Computed values

compound & space group & system & functional & remark & result \\
\hline
hexagonal tungsten carbide & P-6m2 & ε_biax = -3% in the (11-20) plane & DFT-r2SCAN & - & lowest optical-branch frequency at the BZ center (negative for an imaginary mode) 644.5 cm⁻¹ \\
Ac2PaSnN5 & Cmc21 & - & DFT-r2SCAN & - & calculated minimum direct band gap 1.83 eV; calculated SOC-corrected band gap 1.30 eV \\
VLuF6 & Fm-3m & - & DFT-r2SCAN & - & cell volume per atom 17 A^3/atom \\
Ni3Ca2Sr2C5 & C2/m & - & DFT-r2SCAN & - & elastic stiffness C11 128 GPa; elastic stiffness C12 36.6 GPa; elastic stiffness C13 92.3 GPa; elastic stiffness C22 158 GPa; elastic stiffness C23 39.3 GPa; elastic stiffness C33 108 GPa \\
tin ditelluride & P63mc & - & rev-vdW-DF2 & - & cell volume per atom 31 A^3/atom \\
AlPd14Hf & P4/mmm & - & DFT-r2SCAN & - & Hf 5d partial density of states at the Fermi level per eV per Hf atom 0.28; Pd 4d partial density of states at the Fermi level per eV per Pd atom 0.81; Al 3p partial density of states at the Fermi level per eV per Al atom 0.28 \\
AlBiBa2S5 & Pnma & - & r2SCAN+rVV10 & - & incompressibility 36 GPa \\
InSCl & P21/c & - & r2SCAN+rVV10 & - & elastic stiffness C44 22.1 GPa; elastic stiffness C55 10.9 GPa; elastic stiffness C66 12.3 GPa; elastic stiffness C15 0.0 GPa; elastic stiffness C25 -8.6 GPa; elastic stiffness C35 -10.7 GPa \\
bixbyite indium(III) oxide & - & pair made of zirconium at the indium position and carbon at the oxygen position & DFT-HSE06 & C_O–Zr_In(+7) may not be converged; shallow levels aren't counted & highest stable q 7 e \\
M'-yttrium tantalate & - & fluorine at the oxygen position, Wyckoff site 4g, x = 0.25, y = 0.08, z = 0.6, growth conditions minimizing the defect's E_form & r2SCAN with HSE06 band edges & further charges may be stable & charge-state +1 formation energy (E_F at the VB maximum) -3.56 eV; charge-state 0 formation energy (E_F at the VB maximum) 0.89 eV \\
In2Se & P-3m1 & - & r2SCAN+rVV10 & - & unscreened Drude plasma frequency ħω_p 5.10 eV; lowest unscreened intraband plasma energy over electric-field directions 4.80 eV; lowest plasmon energy 12.81 eV; solar energy absorption of an opaque layer 43 %; daylight transmission at 10 nm thickness 13 %; width of the energy range where the principal components of Re ε differ in sign 0.00 eV \\
Bi3AmRu4O14 & R-3m & - & DFT-r2SCAN & - & density of states at the Fermi level with spin-orbit coupling 0.29 per eV per atom \\
BiVTi6 & Amm2 & - & DFT-r2SCAN & - & Ti 3d PDOS per atom integrated over occupied states 3.0; E_F-referenced center of mass of the occupied Ti 3d partial DOS -1.25 eV; V 3d PDOS per atom integrated over occupied states 3.9; E_F-referenced center of mass of the occupied V 3d partial DOS -1.41 eV; Bi 6s PDOS per atom integrated over occupied states 1.6; E_F-referenced center of mass of the occupied Bi 6s partial DOS -12.18 eV \\
Zn4Pd5Ta & P4/mmm & - & DFT-r2SCAN & - & density of states at the Fermi level with spin-orbit coupling 0.34 per eV per atom \\
Zn4ScLa & P6/mmm & - & DFT-PBEsol & - & lowest optical-branch frequency at the BZ center (negative for an imaginary mode) 61.08 cm⁻¹; phonon resistivity ρ_ph perpendicular to c at T = 300 K 60.86 μΩ·cm; c-axis electron-phonon resistivity at 300 K 83.37 μΩ·cm; EPC constant λ 0.762; electron mean free path (EMFP) at 300 K 2.703 nm \\
Ir4Zn3Si & I4/mmm & - & DFT-r2SCAN & - & incompressibility 250 GPa \\
Al2Ni6Dy3 & Im-3m & - & DFT-r2SCAN & - & heat of formation -0.6 eV per atom \\
Ag4Mg2Sc3 & P-3m1 & - & DFT-r2SCAN & metallic, and in good metals electrons carry most of the heat & ratio of bulk modulus to shear modulus 2.73; longitudinal sound velocity v_L 4.33 km s⁻¹; speed of sound (transverse waves) 2.15 km s⁻¹; average elastic wave velocity v_m 2.41 km s⁻¹; Debye temperature (Θ_D) 266 K; amorphous limit of the lattice thermal conductivity 0.66 W m-1 K-1 \\
SrIrSbO6 & P-31c & - & DFT-r2SCAN & - & Néel temperature T_N 59 K; mean-field ordering temperature 101 K; Curie–Weiss temperature 98 K; magnon bandwidth 39 meV; spin-wave velocity along the fastest direction 2.0 km s⁻¹; lowest magnon velocity 0.35 km s⁻¹ \\
HfAgRbTe3 & P21/m & - & derived from AMSET without the carriers' screening of phonons (r2SCAN's bands fitted to HSE06's, with spin-orbit coupling), and from the phonons' Boltzmann equation (r2SCAN+rVV10) & - & figure of merit zT at 600 K and optimal hole doping, with κ_l scaled from its 300 K value 0.47 \\
Im-3m Na(110) on R3c Ag3AsSe3(11-20) & - & - & r2SCAN+rVV10 & - & minimum atom–atom distance between film and substrate 2.81 angstrom; interface dipole Δ -1.10 eV \\
Co5Fe3 & Cmmm & - & DFT-r2SCAN & - & Re ε_r at 633 nm wavelength -0.54; ε_2 at 633 nm 18 \\
BiSiSe3 & R-3 & - & r2SCAN+rVV10 shifted to the HSE06 gap & - & static refractive index n(0) 3.22; ε_∞ 10.4; index of refraction n for 589 nm light 3.96; birefringence in the long-wavelength limit 0.204; optical birefringence at 589 nm 0.408; direct absorption onset at α = 1 μm⁻¹ 1.81 eV \\
Hg3Se2Cl2 & I213 & Cl vacancy & DFT-HSE06 & - & E(+/−) - E_VBM 2.30 eV; E_CBM - E(+/−) 0.58 eV \\